Simulation summary

Task: estimate the TPSS result for Mg2VO3 (space group Immm).
Answer: magnetic moment per formula unit 0.00 μB

Q: What does r²SCAN give for CFe₆Zn₂ (space group Fm3̄m, #225)?
A: The magnetic moment per formula unit is 14.95 μB.

Task: estimate the PBEsol result for HfN₄VZr₂ (space group C2/m, #12) (remark: another spin order may be lower).
Answer: magnetic moment per formula unit 0.96 μB

Task: estimate the r²SCAN result for ZrTi3C2 (space group P-3m1).
Answer: magnetic moment per formula unit 0.42 μB

Q: What does r²SCAN give for As₂Ba₂Ni (space group Cmcm, #63)?
A: The magnetic moment per formula unit is 0.00 μB.

Q: What does r²SCAN give for BrClLi₄O (space group P4/nmm, #129)?
A: The magnetic moment per formula unit is 0.00 μB.

Task: estimate the r²SCAN result for HfOsP (space group Pnma, #62).
Answer: magnetic moment per formula unit 0.00 μB

Task: estimate the r2SCAN+rVV10 result for manganese bismuth selenide (space group R3̄m, #166).
Answer: magnetic moment per formula unit 0.00 μB

Task: estimate the HSE06 result for Ga₄MgN₄ (space group R3̄m, #166).
Answer: magnetic moment per formula unit 0.00 μB

Q: What does r2SCAN-L give for Ca₃CoO (space group Pm3̄m, #221) (remark: doubtful; another spin order may be lower)?
A: The magnetic moment per formula unit is 0.83 μB.

Q: What does r2SCAN+U give for Ba₄Mn₂Nb₂O₁₁ (space group Pm, #6)?
A: The magnetic moment per formula unit is 0.00 μB.

Q: What does r²SCAN give for Zn2PdO4 (space group P4122)?
A: The magnetic moment per formula unit is 0.00 μB.

Q: What does r2SCAN+rVV10 give for Hf₃S₅ (space group C2/m, #12)?
A: The magnetic moment per formula unit is 0.00 μB.

Q: What does r2SCAN+U+rVV10 give for Al₁₃Cu₁₂FO₂₇Si (space group Pm, #6)?
A: The magnetic moment per formula unit is 0.00 μB.

Q: What does r2SCAN+rVV10 give for La₆Se₈Tb (space group Fm3̄m, #225) (remark: 4f moments left out)?
A: The magnetic moment per formula unit is 0.00 μB.

Q: What does LDA+U give for Ag₃NpO₄ (space group Fmmm, #69) (remark: another spin order may be lower)?
A: The magnetic moment per formula unit is 2.00 μB.

Q: What does r²SCAN give for Cr2AuO4 (space group Fd-3m) (remark: another spin order may be lower)?
A: The magnetic moment per formula unit is 5.00 μB.

Q: What does PBEsol give for cubic CaO₃V?
A: The magnetic moment per formula unit is 0.34 μB.

Q: What does r²SCAN give for MnPt₅Sn (space group P4/mmm, #123)?
A: The magnetic moment per formula unit is 4.3 μB.

Q: What does r²SCAN give for potassium hexahydridoaluminate (space group P2₁/c, #14)?
A: The magnetic moment per formula unit is 0.00 μB.

Q: What does r²SCAN give for LuMn₂Rh₄Sn (space group P4/mmm, #123)?
A: The magnetic moment per formula unit is 9.5 μB.

Task: estimate the PBE result for orthorhombic silver indium selenide.
Answer: magnetic moment per formula unit 0.00 μB

Q: What does r²SCAN give for AsPd₃₀Zn₄ (space group Pmmm, #47)?
A: The magnetic moment per formula unit is 0.00 μB.

Task: estimate the HSE06 result for Al₂Be₆O₉ (space group P3̄1m, #162).
Answer: magnetic moment per formula unit 0.00 μB

Task: estimate the HSE06 result for Bi2MgPtO6 (space group P21/c).
Answer: magnetic moment per formula unit 0.00 μB

Task: estimate the PBE0 result for Ca₇O₃₂Sr₂₄Zn (space group R3m, #160).
Answer: magnetic moment per formula unit 0.00 μB

Task: estimate the r²SCAN result for Cs₂MgTe₄Zn₂ (space group Ibam, #72).
Answer: magnetic moment per formula unit 0.00 μB

Task: estimate the r²SCAN result for AsP₄Y (space group P2₁/m, #11).
Answer: magnetic moment per formula unit 0.00 μB

Task: estimate the r2SCAN+rVV10 result for F₅IPbSn₂ (space group Cm, #8).
Answer: magnetic moment per formula unit 0.00 μB

Task: estimate the r²SCAN result for FeGeMn (space group P3̄m1, #164).
Answer: magnetic moment per formula unit 1.68 μB

Q: What does r2SCAN+rVV10 give for N₃PSi (space group Pmn2₁, #31)?
A: The magnetic moment per formula unit is 0.00 μB.

Task: estimate the HSE06 result for NaO₂Tb (space group R3̄m, #166) (remark: other calculations of this phase find no net moment).
Answer: magnetic moment per formula unit 6.0 μB